Simulation summary

PBEsol, harmonic predicts that Li3NdSb2 (P-3m1) has a harmonic lattice entropy at 298 K from PBEsol phonons of 190.2 J/(mol K), a PBEsol frequency of the softest cell-doubling mode (negative values denote imaginary modes) of 43 cm^-1, a PBEsol maximum zone-center phonon frequency without the nonanalytic term of 392 cm^-1, an average phonon frequency (PBEsol) of 203 cm^-1, an E_ZPE from PBEsol phonons of 37.8 meV per atom and a PBEsol first phonon gap edge ratio (upper/lower, 1 if gapless) of 1.39. PBEsol, harmonic predicts that chalcopyrite cadmium silicon diarsenide (CdSiAs2) has a harmonic lattice entropy at 298 K from PBEsol phonons of 135.2 J/(mol K), a PBEsol frequency of the softest cell-doubling mode (negative values denote imaginary modes) of 39 cm^-1, a PBEsol maximum zone-center phonon frequency without the nonanalytic term of 380 cm^-1, an average phonon frequency (PBEsol) of 192 cm^-1, an E_ZPE from PBEsol phonons of 35.7 meV per atom and an upper edge divided by lower edge of the lowest-frequency gap in the PBEsol phonon spectrum (1 if none) of 1.61. In experiments on CdSiAs2 (I-42d), the standard entropy is 150.8 J/(mol K). PBEsol, harmonic gives Tb2MnN3 (Immm) a harmonic lattice entropy at 298 K from PBEsol phonons of 130.8 J/(mol K), a PBEsol frequency of the softest cell-doubling mode (negative values denote imaginary modes) of 76 cm^-1, a PBEsol maximum zone-center phonon frequency without the nonanalytic term of 692 cm^-1, an average phonon frequency (PBEsol) of 319 cm^-1, an E_ZPE from PBEsol phonons of 59.3 meV per atom and a PBEsol first phonon gap edge ratio (upper/lower, 1 if gapless) of 1.09. PBEsol, harmonic predicts that CuNd2KS4 (Cmcm) has a harmonic lattice entropy at 298 K from PBEsol phonons of 273.6 J/(mol K), a PBEsol frequency of the softest cell-doubling mode (negative values denote imaginary modes) of 24 cm^-1, a PBEsol maximum zone-center phonon frequency without the nonanalytic term of 322 cm^-1, an average phonon frequency (PBEsol) of 169 cm^-1, an E_ZPE from PBEsol phonons of 31.4 meV per atom and a PBEsol first phonon gap edge ratio (upper/lower, 1 if gapless) of 1.21. PBEsol, harmonic predicts that Zn4RbP3 (P4/mmm) has a harmonic lattice entropy at 298 K from PBEsol phonons of 292.0 J/(mol K), a PBEsol frequency of the softest cell-doubling mode (negative values denote imaginary modes) of 24 cm^-1, a PBEsol maximum zone-center phonon frequency without the nonanalytic term of 316 cm^-1, an average phonon frequency (PBEsol) of 162 cm^-1, an E_ZPE from PBEsol phonons of 30.1 meV per atom and a PBEsol first phonon gap edge ratio (upper/lower, 1 if gapless) of 1. PBEsol, harmonic gives Al3AgS5 (P1) a harmonic lattice entropy at 298 K from PBEsol phonons of 243.0 J/(mol K). PBEsol, harmonic gives GaF3 (R-3c) a harmonic lattice entropy at 298 K from PBEsol phonons of 87.6 J/(mol K), a PBEsol frequency of the softest cell-doubling mode (negative values denote imaginary modes) of 78 cm^-1, a PBEsol maximum zone-center phonon frequency without the nonanalytic term of 639 cm^-1, an average phonon frequency (PBEsol) of 300 cm^-1, an E_ZPE from PBEsol phonons of 55.8 meV per atom and a PBEsol first phonon gap edge ratio (upper/lower, 1 if gapless) of 1. In experiments on GaF3 (R-3c), the standard entropy is 96 J/(mol K) (298 K). PBEsol, harmonic predicts that bismuth copper selenium oxide (BiCuOSe) (P4/nmm) has a harmonic lattice entropy at 298 K from PBEsol phonons of 148.8 J/(mol K), a PBEsol frequency of the softest cell-doubling mode (negative values denote imaginary modes) of 24 cm^-1, a PBEsol maximum zone-center phonon frequency without the nonanalytic term of 417 cm^-1, an average phonon frequency (PBEsol) of 168 cm^-1, an E_ZPE from PBEsol phonons of 31.2 meV per atom and an upper edge divided by lower edge of the lowest-frequency gap in the PBEsol phonon spectrum (1 if none) of 1.36. PBEsol, harmonic gives PtPrSb (P63mc) a harmonic lattice entropy at 298 K from PBEsol phonons of 135.0 J/(mol K), a PBEsol frequency of the softest cell-doubling mode (negative values denote imaginary modes) of 24 cm^-1, a PBEsol maximum zone-center phonon frequency without the nonanalytic term of 184 cm^-1, an average phonon frequency (PBEsol) of 107 cm^-1, an E_ZPE from PBEsol phonons of 19.9 meV per atom and a PBEsol first phonon gap edge ratio (upper/lower, 1 if gapless) of 1.21. PBEsol, harmonic predicts that Zr2NiN2 (I4/mmm) has a harmonic lattice entropy at 298 K from PBEsol phonons of 102.0 J/(mol K), a PBEsol frequency of the softest cell-doubling mode (negative values denote imaginary modes) of 90 cm^-1, a PBEsol maximum zone-center phonon frequency without the nonanalytic term of 631 cm^-1, an average phonon frequency (PBEsol) of 333 cm^-1, an E_ZPE from PBEsol phonons of 61.9 meV per atom and a PBEsol first phonon gap edge ratio (upper/lower, 1 if gapless) of 1.51. PBEsol, harmonic gives TaEuN2 (R-3m) a harmonic lattice entropy at 298 K from PBEsol phonons of 93.6 J/(mol K), a PBEsol frequency of the softest cell-doubling mode (negative values denote imaginary modes) of 73 cm^-1, a PBEsol maximum zone-center phonon frequency without the nonanalytic term of 558 cm^-1, an average phonon frequency (PBEsol) of 306 cm^-1, an E_ZPE from PBEsol phonons of 56.9 meV per atom and a PBEsol first phonon gap edge ratio (upper/lower, 1 if gapless) of 2.04.